Computed values

InHg₂AgS₄ (Cm, monoclinic)
functional: r2SCAN
volume of the unit cell: 406.3 Å³
number of formula units Z: 2

AlGa₅P₂As₄ (R3, rhombohedral)
functional: PET-OMAD-S+D3(BJ) (machine-learned potential)
unit-cell volume (hexagonal axes): 762.5 Å³
number of atoms in the cell: 36
volume per atom: 21.18 Å³

AlZr₂C MAX phase (P6₃/mmc, hexagonal)
functional: r2SCAN
unit cell volume: 139.1 Å³
number of formula units Z: 2

τ-boride Co₂₁Ta₂B₆
functional: r2SCAN
cell volume: 1141 Å³
number of atoms in the cell: 116

Cu₃V₄LuO₁₂ (Im-3, cubic)
functional: r2SCAN
unit cell volume: 385.1 Å³
number of formula units Z: 2

Al₆Cu₃Ru (P3m1, trigonal)
functional: r2SCAN
volume of the unit cell: 148.3 Å³
number of atoms in the cell: 10
volume per atom: 14.83 Å³

TaAg₂Se₄ (P-42m, tetragonal)
functional: r²SCAN+rVV10
unit cell volume: 198.1 Å³
number of atoms in the cell: 7

Bi₅PbHg₂ (Cm, monoclinic)
functional: PBEsol
cell volume V: 466.7 Å³
number of formula units Z: 2

MoW2Ru3Ni6 (C2/m)
functional: PBEsol
unit cell volume: 296.1 Å³
number of atoms in the cell: 24

Al₃CoO₆ (P2, monoclinic)
functional: r2SCAN
volume of the conventional unit cell: 170.0 Å³
number of formula units Z: 2

CdRhTe (F-43m)
functional: PBEsol
unit-cell volume (Z = 4): 252.0 Å³

Ge₃Se₄ (P-1, triclinic)
functional: r2SCAN
volume of the unit cell: 419.7 Å³
number of atoms in the cell: 14

CoPt15Se16 (Fmmm)
functional: r2SCAN
cell volume V: 2753 Å³
number of formula units Z: 4
volume per atom: 21.51 Å³

AgCuRu (I4mm, tetragonal)
functional: PBEsol
unit-cell volume: 82.82 Å³
number of formula units Z: 2

Sn₃S₂Se₄ (P3m1, trigonal)
functional: PET-MAD-S 1.6+D3(BJ) (machine-learned potential)
volume of the unit cell: 224.6 Å³
number of atoms in the cell: 9

LiGaSe2 (P-4m2)
functional: PBEsol
volume of the conventional unit cell: 90.81 Å³
number of formula units Z: 1